Calculated properties

We ran r2SCAN on the Mössbauer signal from 57Fe nuclei in La6FeAg2 intermetallic in #14 and found that its chemical isomer shift of Fe relative to metallic α-iron is -0.70 mm/s, its Fe quadrupole splitting is 0.32 mm/s, its V_zz at the Fe nucleus is 1.90 ×10²¹ V/m² and its EFG asymmetry (Fe) is 0.25.